First-principles data

* In2Pd3Sc2 [No. 166]: HSE DOS within ~0.2 eV of EF 0.259 states/eV per atom
* Zn2Pt3 [No. 123], (110)-oriented surface, d_slab = 6.0 Å: BEEF-vdW (remark: doubtful) DOS within ~0.2 eV of EF 0.586 states/eV per atom